DFT results

trigonal Ta2C(01-11)/rhombohedral KLuS2(10-14) stack by r2SCAN+rVV10 → minimum atom–atom distance between film and substrate 2.59 Å, interface dipole 1.70 eV
Sc4AuGaC2 [P-6m2] by r²SCAN → imaginary dielectric function ε2 (interband only) at 0.5 eV 42, imaginary dielectric function ε2 (interband only) at 0.75 eV 32, imaginary dielectric function ε2 (interband only) at 1 eV 19, imaginary dielectric function ε2 (interband only) at 1.25 eV 17, imaginary dielectric function ε2 (interband only) at 1.5 eV 12, imaginary dielectric function ε2 (interband only) at 2 eV 21
Ag2MnSnTe4 [Pmn2_1] by r2SCAN+rVV10 → mh* along a 0.31 m_e, hole effective mass along the c axis 1.9 m_e, hole effective mass along the b axis 2.4 m_e
MgZr4S8 [C2/m] by r²SCAN → CIELAB lightness 59, CIELAB red-green coordinate a* -7, CIELAB yellow-blue coordinate b* -11, CIE 1976 a,b chroma 13
CaAg4ZnGa2 [R-3m] by r²SCAN → closest Ag–Zn contact distance 2.55 Å, closest Ag–Ga contact distance 2.60 Å, closest Ca–Ag contact distance 3.16 Å
MgZn4SeTe4 [Imm2], -2.4% uniaxial deformation along [001] by r²SCAN → atomic volume 28.1 Å³ per atom
Sb4Te3 [R-3m] by r2SCAN+rVV10 → average Sb vibrational frequency ωav 95 cm-1, average Te vibrational frequency ωav 89 cm-1
Ta4AlGe [I422] by PBEsol → formation energy per atom -0.27 eV/atom
VSn2NbS8 [P2/m] by HISS → maximum site-projected spin moment 1.872 Bohr magnetons
Mn2CuGe [P4/mmm] by r²SCAN → atomic volume 13.7 Å³ per atom
BaBiBS4 [C2/m], point defect Sn(Bi), at the allowed chemical potentials that minimize its formation energy by r2SCAN with HSE06 band edges (remark: further charges may be stable) → defect formation energy with EF halfway between the VBM and CBM 0.14 eV
BaCu3O4 [Cmmm], neutral point defect v(O), at the O-rich extreme by r²SCAN → formation energy 2.73 eV
Cs4Cu3Ag [Pmm2], -1% biaxial strain in the (001) plane by PET-OMat-S (machine-learned potential) → minimum optical phonon frequency ω_min at the Γ point (imaginary modes negative) 18.07 cm-1
ErCo4B [P6/mmm] by r²SCAN (remark: 4f moments left out) → d ln μ/d ln V of the magnetic moment μ 1.27, K 171 GPa
HfPtSi [Pnma], point defect As(Si), 1 in every 8 substituted by HSE06 → theoretical ε(lowest unoccupied) − ε(highest occupied) 0.000 eV
Fe3Se4 (triiron tetraselenide) [C2/m], (20-1) surface, Se termination above Se and Fe by r²SCAN → E_vac − EF 5.10 eV
Hf4Ge2CN [P-3m1] by r²SCAN → imaginary dielectric function ε2 (interband only) at 3 eV 15, imaginary dielectric function ε2 (interband only) at 5 eV 7.8
Y6WO12 [R-3], +1.5% biaxial strain in the (11-20) plane by PBEsol → theoretical minimum direct band gap 3.183 eV
Hf3N4 (hafnium(IV) nitride) [C2/m], point defect v(Hf), Wyckoff position 2a (0, 0, 0) by r2SCAN with HSE06 band edges → E_ZPL (electron capture, initial charge +2) 1.72 eV, configuration-coordinate crossing-point barrier for electron capture by the +2 charge state 0.00 eV
TaNi6Zn [P-6m2] by r²SCAN → volume-specific absorption cross-section σ_abs/V of a small sphere in H₂O (400–700 nm) 12 μm²/μm³, volume-specific absorption cross-section σ_abs/V of a small sphere in H₂O (700–1350 nm) 3.4 μm²/μm³
Ba4O3F2 [C2/m], evaluated at temperature T = 300 K by r²SCAN → third-order anharmonic force in classically sampled thermal configurations as a percent of the harmonic force 21, % of heat-carrying phonon scattering from 4ph processes 14, coherence contribution to lattice thermal conductivity in percent 16
WMo3 [P2/m] by r²SCAN → Drude plasma frequency 8.1 eV, square root of the mean-square Fermi velocity 0.89 ×10⁶ m/s, spin-summed density of states at the Fermi energy 0.50 per eV per atom, electron–phonon coupling constant λ 0.37, electron-phonon coupling parameter for transport 0.35, energy below which phonons contribute 50% of the transport coupling constant λtr 23 meV
Ti5Ta [P-1] by WC → N(E) within ~0.2 eV of EF 1.561 states/eV per atom
corundum (aluminium oxide), C(Al)-N(O) pair by HSE06 (remark: C_Al–N_O(-6) can rearrange into a lower defect; C_Al–N_O(-6) has rearranged away from the named sites; some electrons of C_Al–N_O(-6) may be the host's own; C_Al–N_O(-6) may not be converged; the host may rearrange around C_Al–N_O(-6); shallow levels aren't counted) → lowest charge at which the defect is stable -6 e